Calculated properties

Calculations on tetragonal calcium lanthanum sulfide (CaLa2S4) (I-42d) with r²SCAN yield a largest electro-optic tensor element r_ij of 0.84 pm/V, a largest EO figure of merit n³r of 14.4 pm/V and a highest n³r normalized by the relative permittivity in the field direction of 0.70 pm/V.